First-principles data

PBEsol+DMFT gives ordered Hf$_{0.5}$Ti$_{0.5}$In$_{2}$Al$_{3}$ (I$\bar{4}$2m) a γ of 6.990 mJ/(mol K²).